{"compound": "LiNbFeSn", "space_group": "F-43m", "method": "PBEsol", "ΔEf [eV atom⁻¹]": -0.3}
{"compound": "Rh2Cd5", "space_group": "Pbam", "method": "r2SCAN", "C11 [GPa]": 157, "C12 [GPa]": 74.9, "C13 [GPa]": 74.5, "C22 [GPa]": 161, "C23 [GPa]": 87.3, "C33 [GPa]": 149}
{"compound": "ordered Sn0.25Ge0.5Si0.25Se2", "space_group": "P-4", "method": "LDA", "photon energy at which the absorption coefficient reaches 10 μm⁻¹ [eV]": 1.820, "reflectivity at 589 nm [%]": 38.39, "optical constant n at 589 nm": 3.866, "Im(ñ) at 589 nm": 1.193, "optical constant n at 193 nm": 1.679, "Im(ñ) at 193 nm": 2.205}
{"compound": "SrZnAs2O7", "space_group": "P21/c", "method": "Boltzmann equation in r²SCAN", "proportion of κL due to wave-like phonon tunnelling at 300 K (Boltzmann equation, r2SCAN) [%]": 18.87, "highest-to-lowest directional ratio of lattice thermal conductivity κl at 300 K obtained by solving the BTE with r2SCAN force constants": 1.51, "κ_lat along the lowest-conductivity axis (T = 300 K, BTE, r²SCAN) [W/(m K)]": 1.70, "average phonon linewidth-to-frequency ratio at 300 K from the Boltzmann transport equation with r2SCAN [%]": 2.47, "mean phonon thermal conductivity at 300 K calculated with the r2SCAN functional [W/(m K)]": 2.15}